Computed values

Within r2SCAN meta-GGA, a (10-110) slab of C<sub>4</sub>NTi<sub>5</sub> [R-3m, rhombohedral] is found to have a r2SCAN molecular adsorption energy of N<sub>2</sub> of -0.27 eV.